{"formula": "GaLaO4Sr", "sg": "I4mm, No. 107", "xc": "DFT (PBE)", "unit cell volume [Å³]": 191.7, "number of atoms in the cell": 14}